Sm2LuAu3Sb4 (space group I-42d) by r2SCAN -> unit cell volume (40 atoms) 980.4 Å³
Sc2GaVO6 (space group R3) by r2SCAN+U -> unit-cell volume (hexagonal axes, Z = 3) 321.9 Å³, volume per atom 10.73 Å³
RbMgAlCl6 (space group P-31c) by r2SCAN+rVV10 -> volume of the unit cell (18 atoms) 493.2 Å³, volume per atom 27.40 Å³
In2GaN2As (space group Imm2) by PBEsol -> cell volume V (Z = 2) 208.5 Å³
Ag8CuNi (space group Cmmm) by EAM (force field) -> unit cell volume (20 atoms) 323.8 Å³
Mn4ScN5 (space group I4/m) by r2SCAN -> unit cell volume 193.2 Å³, number of formula units Z 2
RuAlSi2P5 (space group P1) by r2SCAN -> cell volume V (Z = 1) 152.9 Å³, volume per atom 16.99 Å³
TlIn4Br5 (space group Immm) by r2SCAN -> unit cell volume 731.6 Å³, number of formula units Z 2
ordered Rb0.5Na0.5F (space group P4/nmm) by r2SCAN+rVV10 -> unit-cell volume (8 atoms) 139.7 Å³, volume per atom 17.46 Å³
USbBi (space group P4/nmm) by PBEsol -> volume of the conventional unit cell 163.1 Å³, number of formula units Z 2
cadmium metatantalate (CdTa2O6) (space group Pmn21) by r2SCANh -> unit cell volume 227.9 Å³, number of atoms in the cell 18
NbTi2C3 (space group P-3m1) by r2SCAN -> unit cell volume (6 atoms) 63.14 Å³, volume per atom 10.52 Å³